Computed values

Experiment gives NiSi2 (Fm-3m) a formation enthalpy of -86.5 kJ/mol (298 K).
Task: estimate the DFT (PBE) result for NiSi2 (Fm-3m) (remark: doubtful: it includes the strain energy of another functional's geometry).
Answer: ΔHf -0.3 eV per atom

Task: estimate the r2SCAN+D4 result for BiCuSeCl2 (Pnma).
Answer: ρ 6.08 g cm⁻³ and decomposition energy ΔEd (compound minus competing phases) 26 meV/atom